{"formula": "KV4O10", "sg": "No. 63", "xc": "optB88-vdW", "cell volume V [Å³]": 798.0, "number of atoms in the cell": 60}
{"formula": "Tc2Se3S", "sg": "No. 2", "xc": "r2SCAN+rVV10", "unit cell volume [Å³]": 241.8, "number of atoms in the cell": 12}